Simulation summary

We ran r²SCAN+rVV10 on PdCs$_{2}$I$_{2}$Cl$_{4}$ [I4/mmm] and found that its E_above_hull is 0.0 meV per atom, its E$_{coh}$ per atom is 2.94 eV per atom, its D$_{calc}$ is 4.43 g/cm³ and its formation energy E$_{f}$ calculated with spin–orbit coupling (SOC) is -1.363 eV per atom. When the lithium cobalt manganese oxide Li$_{3}$CoMnO$_{6}$ [C2] is calculated with r²SCAN+U, the E_above_hull is 136 meV per atom and the D$_{calc}$ is 3.88 g/cm³. We ran r2SCAN meta-GGA on TeSeO$_{4}$ [Cc] and found that its E_above_hull is 0.0 meV per atom, its E$_{coh}$ per atom is 3.59 eV per atom, its D$_{calc}$ is 4.76 g/cm³ and its formation energy E$_{f}$ calculated with spin–orbit coupling (SOC) is -0.888 eV per atom. When it is measured, the density is 4.927 g/cm³ (X-ray diffraction). When the cesium yttrium actinium selenide Cs$_{3}$YAc$_{2}$Se$_{6}$ [C2/m] is calculated with r²SCAN+rVV10, the E_above_hull is 13 meV per atom, the E$_{coh}$ per atom is 4.62 eV per atom, the D$_{calc}$ is 5.43 g/cm³ and the formation energy E$_{f}$ calculated with spin–orbit coupling (SOC) is -2.069 eV per atom. When pyrite-type PtP$_{2}$ is calculated with r2SCAN meta-GGA, the E_above_hull is 0.0 meV per atom, the E$_{coh}$ per atom is 4.94 eV per atom, the D$_{calc}$ is 9.10 g/cm³ and the formation energy E$_{f}$ calculated with spin–orbit coupling (SOC) is -0.793 eV per atom. In the lab, it shows a density of 9.01 g/cm³ (298 K). We ran r²SCAN+rVV10 on BiTeAt [P3m1] and found that its E_above_hull is 0.0 meV per atom, its D$_{calc}$ is 7.68 g/cm³ and its formation energy E$_{f}$ calculated with spin–orbit coupling (SOC) is -0.233 eV per atom. We ran r2SCAN meta-GGA on Be3(PO4)2·2H2O [C2/c] and found that its E_above_hull is 0.0 meV per atom, its E$_{coh}$ per atom is 5.15 eV per atom and its D$_{calc}$ is 2.43 g/cm³. We ran r²SCAN+U on the sodium lead chromium fluoride NaPbCrF$_{6}$ [P$\bar{3}$1c] and found that its E_above_hull is 13 meV per atom, its D$_{calc}$ is 4.90 g/cm³ and its formation energy E$_{f}$ calculated with spin–orbit coupling (SOC) is -2.864 eV per atom. When the lanthanum indium silicide La$_{2}$InSi [Amm2] is calculated with r2SCAN meta-GGA, the E_above_hull is 29 meV per atom, the E$_{coh}$ per atom is 4.44 eV per atom and the D$_{calc}$ is 5.97 g/cm³. When C$_{10}$H$_{11}$BrO [P2$_{1}$] is calculated with r²SCAN+rVV10, the E_above_hull is 142 meV per atom, the E$_{coh}$ per atom is 4.81 eV per atom and the D$_{calc}$ is 1.74 g/cm³. When NiNa$_{4}$TeO$_{6}$ [P$\bar{1}$] is calculated with r²SCAN+U, the E_above_hull is 0.0 meV per atom, the D$_{calc}$ is 4.54 g/cm³ and the formation energy E$_{f}$ calculated with spin–orbit coupling (SOC) is -1.707 eV per atom. When C$_{13}$H$_{10}$FNO$_{4}$S [Pc] is calculated with r²SCAN+rVV10, the E_above_hull is 367 meV per atom, the E$_{coh}$ per atom is 5.01 eV per atom and the D$_{calc}$ is 1.66 g/cm³. When the strontium magnesium iron hydride SrMg$_{2}$FeH$_{8}$ [P$\bar{3}$m1] is calculated with r2SCAN meta-GGA, the E_above_hull is 0.0 meV per atom, the E$_{coh}$ per atom is 2.82 eV per atom and the D$_{calc}$ is 2.94 g/cm³. We ran r²SCAN+rVV10 on CH6Cl6N3Sb [P21/c] and found that its E_above_hull is 37 meV per atom, its E$_{coh}$ per atom is 3.42 eV per atom, its D$_{calc}$ is 2.35 g/cm³ and its formation energy E$_{f}$ calculated with spin–orbit coupling (SOC) is -0.670 eV per atom. We ran r²SCAN+rVV10 on the calcium gold phosphide Ca$_{2}$AuP [R3m] and found that its E_above_hull is 142 meV per atom, its E$_{coh}$ per atom is 3.92 eV per atom, its D$_{calc}$ is 4.83 g/cm³ and its formation energy E$_{f}$ calculated with spin–orbit coupling (SOC) is -0.949 eV per atom. We ran r²SCAN+rVV10 on the europium tin iodide Eu$_{3}$SnI$_{8}$ [R$\bar{3}$m] and found that its E_above_hull is 10 meV per atom, its E$_{coh}$ per atom is 3.37 eV per atom, its D$_{calc}$ is 5.14 g/cm³ and its formation energy E$_{f}$ calculated with spin–orbit coupling (SOC) is -1.491 eV per atom.